Simulation summary

## LaRu4B4 (P42/n), species: Cu Si
r2SCAN results
energy given off on taking up solid Cu: 0 eV per Cu atom
mass that the first step takes up as Cu: 0.0 %
energy given off on taking up solid Si: 1.34 eV per Si atom
mass that the first step takes up as Si: 2.2 %